Q: What does LDA give for MoNbSe₄ [Amm2]?
A: The electronic density of states near the Fermi level (within about 0.4 eV) is 0.417 states/eV per atom.

Task: estimate the vdW-DF2 result for a substitutional Ge impurity at the Al site (Ge_{Al}) (site 1 of 3) in Al₁₀Cu₄Ru [I4/mmm] (1/20 substitution).
Answer: electronic density of states near the Fermi level (within about 0.4 eV) 0.366 states/eV per atom